r²SCAN run on amorphous Mg50Si30Al10Ta10 oxide (remark: a learned potential made the glass) finished: formation energy = -2.947 eV/atom
r²SCAN run on SiTiTaOxNy glass (Si:Ti:Ta = 87:8:5, O:N = 94:6) (remark: a learned potential made the glass) finished: formation energy = -2.783 eV/atom
r²SCAN+D3 run on melt-quenched amorphous Ge35Si8S57 (at.%) (remark: a learned potential made the glass) finished: formation energy = -0.319 eV/atom
r²SCAN run on melt-quenched amorphous Si0.52Al0.4Y0.08O1.58N0.12 (remark: a learned potential made the glass) finished: formation energy = -2.885 eV/atom
r²SCAN+rVV10 run on melt-quenched amorphous Sb29Se71 (at.%) (remark: a learned potential made the glass) finished: formation energy = -0.0997 eV/atom
r²SCAN run on melt-quenched amorphous SiO2–Al2O3–Y2O3 (85.7 mol% SiO2, 9.1 mol% Al2O3, 5.1 mol% Y2O3) (remark: a learned potential made the glass) finished: formation energy = -3.001 eV/atom
r²SCAN+D3 run on melt-quenched amorphous Ge38Se62 (at.%) (remark: a learned potential made the glass) finished: formation energy = -0.183 eV/atom
r²SCAN run on melt-quenched amorphous Si0.39Sr0.39Ta0.22O0.91N0.54 (remark: a learned potential made the glass) finished: formation energy = -2.379 eV/atom